Compound & Symmetry & Functional & Mean Co spin magnetic moment including the spin polarization it induces [μ_B] \\
\hline
CoC2O4·2H2O & C2/c & r²SCAN+U+rVV10 & 3 \\